With r2SCAN, we obtain for Sc8CSe3S3 (space group R-3m) an energy above hull of 38 meV/atom, a cohesive energy of 5.46 eV/atom, a states at Fermi level of 0.53 per eV per atom, an unenhanced Sommerfeld coefficient of 18.6 mJ/(mol K²) and a density of 4.02 g/cm³.
Calculations on Ni5Pt4 (space group I4/mmm) with PBEsol+DMFT yield an electronic heat capacity coefficient γ of 73.224 mJ/(mol K²).
With PBEsol+DMFT, we obtain for In3Ti (space group I4/mmm) an electronic heat capacity coefficient γ of 5.652 mJ/(mol K²).
With PBEsol+DMFT, we obtain for TiYGe (space group P4/nmm) (on the lattice of YZrGe) an electronic heat capacity coefficient γ of 8.205 mJ/(mol K²).
Calculations on ZnBiO2F (space group P4mm) with r²SCAN+rVV10 yield an isochoric heat capacity (50 K) of 27.0 J/(mol K), an isochoric heat capacity (100 K) of 55.0 J/(mol K), an isochoric heat capacity (200 K) of 89.0 J/(mol K), an isochoric heat capacity (298 K) of 104.5 J/(mol K), an isochoric heat capacity (600 K) of 119.0 J/(mol K) and an isochoric heat capacity (1000 K) of 122.5 J/(mol K).
Calculations on Zr2Hf3Si4 (space group P21/c) with r2SCAN yield an energy above hull of 0.0 meV/atom, a cohesive energy of 6.38 eV/atom, a states at Fermi level of 0.49 per eV per atom, an unenhanced Sommerfeld coefficient of 10.26 mJ/(mol K²), a density of 8.52 g/cm³ and a formation energy with spin-orbit coupling of -0.919 eV/atom.
Calculations on Sr2Ir3InSn4 (space group P-4m2) with r2SCAN yield an energy above hull of 95 meV/atom, a cohesive energy of 4.49 eV/atom, a states at Fermi level of 0.60 per eV per atom, an unenhanced Sommerfeld coefficient of 14.1 mJ/(mol K²), a density of 9.50 g/cm³ and a formation energy with spin-orbit coupling of -0.434 eV/atom.
With PBEsol+DMFT, we obtain for NiPt2Hf (space group P4/mmm) an electronic heat capacity coefficient γ of 2.012 mJ/(mol K²).